Simulation summary

Al1 Au1 Mg4 [#97] by WC → computed band gap 0.0 eV
vacancy-ordered double perovskite Rb2SnBr6 [#225], structure from r2SCAN with the rVV10 vdW correction by PBE0 → computed band gap 2.9 eV